{"formula": "Pb2La4I3", "sg": "P-3m1", "xc": "r²SCAN with the coupling to phonons", "Sommerfeld constant γ from r2SCAN [mJ/(mol K²)]": 7.24}
{"formula": "LaPd3S4", "sg": "Pm-3n", "xc": "r²SCAN with the coupling to phonons", "Sommerfeld constant γ from r2SCAN [mJ/(mol K²)]": 15.33}